First-principles data

## Ca4Bi4O8IBrCl2 [No. 8]
r2SCAN meta-GGA results
volume of the unit cell: 800.8 Å³
number of formula units Z: 2

## HfGe2TiO8 [No. 25]
SevenNet-l3i5 (machine-learned potential) results
remark: doubtful: it relaxed to a cell whose proportions differ from the given one's by over 8%
volume of the unit cell: 151.5 Å³
number of formula units Z: 1

## Cd2Hg2Se3S [No. 5]
Stillinger-Weber (force field) results
volume of the unit cell (16 atoms): 434.4 Å³
volume per atom: 27.15 Å³

## copper phosphide (CuP15) [No. 2]
r2SCAN meta-GGA results
volume of the unit cell: 703.4 Å³
number of atoms in the cell: 32

## Cd4S3Se [Pm]
r2SCAN meta-GGA results
volume of the unit cell: 210.4 Å³
number of formula units Z: 1

## titanium zinc aluminum nitride (Ti4ZnAlN2) [No. 187]
HSEsol results
volume of the unit cell (Z = 1): 101.1 Å³

## GeBi2Sb2Se7 [P-3m1]
DFT-LDA results
volume of the unit cell (Z = 1): 302.8 Å³
volume per atom: 25.23 Å³

## ZnSnO3 [Pnma]
r2SCAN meta-GGA results
volume of the unit cell (20 atoms): 220.0 Å³
volume per atom: 11.00 Å³

## copper cadmium hafnium oxide (Cu2CdHfO4) [No. 107]
SevenNet-0 (machine-learned potential) results
volume of the unit cell: 195.4 Å³
number of atoms in the cell: 16

## lithium samarium antimonide (Li3SmSb2) [No. 164]
r2SCAN meta-GGA results
volume of the unit cell (Z = 1): 131.5 Å³

## intermetallic ZrTa2W8 [No. 12]
PET-MAD-S 1.6 (machine-learned potential) results
volume of the unit cell (22 atoms): 367.9 Å³
volume per atom: 16.72 Å³

## chalcopyrite-type CuPN2
r2SCAN meta-GGA results
volume of the unit cell (16 atoms): 152.6 Å³
volume per atom: 9.538 Å³

## V3Te2Br4 [No. 164]
r2SCAN+rVV10 results
volume of the unit cell: 459.5 Å³
number of formula units Z: 2

## mercury cadmium fluoride (HgCd2F6) [No. 71]
r2SCAN+rVV10 results
volume of the unit cell (Z = 2): 238.5 Å³

## Li2BaCaSb2 [P-3m1]
PET-OMAD-S+D3(BJ) (machine-learned potential) results
volume of the unit cell: 152.0 Å³
number of formula units Z: 1

## intermetallic Cs2K2ZnBi2 [No. 166]
optB88-vdW results
volume of the unit cell (hexagonal axes, Z = 3): 1004 Å³
volume per atom: 47.80 Å³

## Ag3TaSe4 [P-43m]
rMS-RPBEl results
volume of the unit cell: 244.6 Å³
number of atoms in the cell: 8

## cesium calcium cadmium sulfide (Cs2CaCd2S4) [No. 12]
r2SCAN+SOC results
volume of the unit cell (Z = 2): 527.0 Å³

## lutetium molybdenum oxide (LuMoO4) [No. 15]
r2SCAN+U results
volume of the unit cell: 281.8 Å³
number of formula units Z: 4

## copper bromide (CuBr2) [No. 12]
DFT-LDA results
volume of the unit cell (6 atoms): 137.6 Å³

## zinc-blende SnC [F-43m]
PET-MAD-S 1.6 (machine-learned potential) results
volume of the unit cell (Z = 4): 128.8 Å³
volume per atom: 16.10 Å³

## FeB-type HfSi
HSEsol results
volume of the unit cell: 133.2 Å³
number of atoms in the cell: 8

## Pd4GeSi [No. 187]
DFT (PBE) results
volume of the unit cell: 89.27 Å³
number of formula units Z: 1
volume per atom: 14.88 Å³

## Sc4Y4As4BiSb3 [No. 160]
HSE06 hybrid DFT results
volume of the unit cell (hexagonal axes, 48 atoms): 1200 Å³